Q: What does r2SCAN with HSE06 band edges give for phosphorus-site oxygen in alpha-CdP2 (Wyckoff site 4a, x = 0.01, y = 0.73, z = 0.15)?
A: The zero phonon line (electron capture at charge 0) is 1.09 eV, the relaxation energy (electron capture at charge 0) is 0.38 eV, the mean phonon energy (electron capture at charge 0) is 24 meV, the lower bound on the Huang Rhys factor (electron capture at charge 0) is 15.6, the classical barrier to nonradiative capture (electron capture at charge 0) is 0.34 eV and the emission peak if radiative (electron capture at charge 0) is 0.71 eV.

Task: estimate the r2SCAN+rVV10 result for KLaSiS4 (P2_1) (T = 300 K).
Answer: lattice thermal conductivity within one 100 nm grain (a) 0.64 W/(m K), lattice thermal conductivity within one 100 nm grain (b) 0.90 W/(m K) and lattice thermal conductivity within one 100 nm grain (c) 0.47 W/(m K)